Computed values

Compound & Space group & Functional & Result \\
\hline
Ti$_{2}$Hf$_{2}$N$_{3}$ & I4/mmm, No. 139 & MACE-MPA-0 (machine-learned potential) & unit cell volume (14 atoms) 171.3 Å³ \\
CoNi2Si6 & Immm & DFT-r2SCAN & cell volume V 228.3 Å³; number of atoms in the cell 18 \\
CuNi$_{2}$Ta & I$\bar{4}$m2, No. 119 & SevenNet-l3i5 (machine-learned potential) & unit cell volume (Z = 2) 102.0 Å³ \\
TiZn$_{2}$Te$_{4}$ & I$\bar{4}$2m, No. 121 & DFT-r2SCAN & unit cell volume (Z = 2) 442.8 Å³ \\
Sn$_{2}$Pd$_{2}$Mg & P3m1, No. 156 & DFT-r2SCAN & volume of the unit cell 196.8 Å³; number of formula units Z 2 \\
TiNbTaN$_{3}$ & P$\bar{6}$m2, No. 187 & revTPSS & conventional cell volume 124.3 Å³; number of atoms in the cell 12 \\
CuKO$_{2}$ & Cmcm, No. 63 & DFT-r2SCAN & volume of the conventional unit cell (Z = 4) 276.3 Å³ \\
Hf3Ga3Al2 & Pmmm & mBEEF & unit cell volume 139.0 Å³; number of atoms in the cell 8 \\
B1 LiCl & - & r²SCAN0 & unit cell volume (8 atoms) 132.4 Å³ \\
AuCs$_{2}$Br & P4/mmm, No. 123 & SevenNet-l3i5 (machine-learned potential) & unit cell volume (4 atoms) 171.4 Å³; volume per atom 42.84 Å³ \\
Rb$_{2}$ZnBeFeTe$_{4}$ & I222 & r²SCAN+rVV10 & unit cell volume (36 atoms) 1107 Å³ \\
ZnCdSeTe & P3m1, No. 156 & MACE-MPA-0+D3(BJ) (machine-learned potential) & volume of the unit cell 114.5 Å³; number of formula units Z 1; volume per atom 28.62 Å³ \\